Computed values

Q: What does r²SCAN give for NbIrSi in Pnma, #62?
A: The elastic constant (C11) is 408 GPa, the elastic constant (C12) is 196 GPa, the elastic constant (C13) is 162 GPa, the elastic constant (C22) is 382 GPa, the elastic constant (C23) is 192 GPa and the elastic constant (C33) is 478 GPa.

Q: What does r²SCAN give for Mn6RuIr in P4/m?
A: The field gradient's asymmetry (Ru) is 0.00.

Q: What does r2SCAN+rVV10 give for Cu2HgSnTe2Se2 in C2, #5?
A: The elastic constant (C11) is 85.7 GPa, the elastic constant (C12) is 49.2 GPa, the elastic constant (C13) is 38.9 GPa, the elastic constant (C22) is 73.8 GPa, the elastic constant (C23) is 48.4 GPa and the elastic constant (C33) is 81.6 GPa.

Q: What does PET-MAD-S 1.6 (machine-learned potential) give for CaYPt2 in Amm2?
A: The lowest optical phonon at the zone centre (negative if imaginary) is 75.89 cm⁻¹.

Q: What does r2SCAN with spin–orbit coupling give for ordered Mg0.125Cd0.875O in P3m1, #156 (remark: The undoped crystal's own electrons and holes change the coefficient by 10 μV/K or more up to 10¹⁹ per cm³ at 600 K and up to 10²⁰ at 900 K, and the second set's often at heavier doping and lower temperature too. Those values, of which some even have their sign reversed, hang on the gap, and on giving electrons and holes the same relaxation time. r2SCAN usually makes a gap too narrow. HSE06 gives these bands a gap of 1.45 eV)?
A: The undoped Seebeck coefficient with scattering by density of states (300 K) is -782 μV/K, the undoped Seebeck coefficient with scattering by density of states (600 K) is -363 μV/K and the undoped Seebeck coefficient with scattering by density of states (900 K) is -228 μV/K.

Task: estimate the HSEsol result for AgMgInS3 in Cc, #9.
Answer: formation energy -0.88 eV per atom

Task: estimate the r²SCAN result for Na2HgO2 in I4/mmm.
Answer: electron density of states mass 2.9 m_e, effective density of conduction states at 300 K 1.3e+20 per cm³, distance to the next conduction band 2.20 eV, hole mass 3.1 m_e, hole density of states mass 8.4 m_e and effective density of valence states at 300 K 6.1e+20 per cm³

Task: estimate the r²SCAN result for Ca2Ag3Ge2 in C2/m, #12.
Answer: mean Bader basin volume (Ca) 14.3 Å³, mean Bader basin volume (Ag) 23.1 Å³ and mean Bader basin volume (Ge) 25.2 Å³